Simulation summary

1. rhombohedral NaNCSe (R3m): r²SCAN unit cell volume (hexagonal axes) 258.2 Å³, number of formula units Z 3, volume per atom 21.51 Å³